Computed values

Calculations on Eu₃Al₂Ge₄ (space group C2/m, no. 12) with DFT (r2SCAN) yield a mean Bader charge (Eu) of 1.25 e, a mean Bader charge (Al) of 1.50 e and a mean Bader charge (Ge) of -1.69 e.

Calculations on CaAg₈Al₄ (space group I4/mmm, no. 139) with DFT (r2SCAN) yield a mean Bader charge (Ca) of 1.43 e, a mean Bader charge (Ag) of -0.64 e and a mean Bader charge (Al) of 0.91 e.